Simulation summary

In2WO6 in C2/m, no. 12 / PBEsol / mean distance from the In site to its first shell of neighbours 2.328 Å